First-principles data

Within a dielectric-dependent hybrid + SOC, the BaZrₓSn₁₋ₓO₃ (x = 0.25)/PbHfₓSn₁₋ₓO₃ (x = 0.75) heterojunction, pseudomorphic on BaZr₀.₂₅Sn₀.₇₅O₃(001) (remark: this method failed a lab check: barrier for electrons) is found to have an electron barrier from the first layer into the second of -0.329 eV. the GaSb/InₓGa₁₋ₓSb (x = 0.1875) heterojunction, pseudomorphic on GaSb(001) was studied in HSE06 + SOC, where its electron barrier from the first layer into the second equals -0.098 eV, its hole barrier from the first layer into the second equals -0.065 eV, its calculated first layer's gap equals 0.589 eV and its calculated second layer's gap equals 0.425 eV.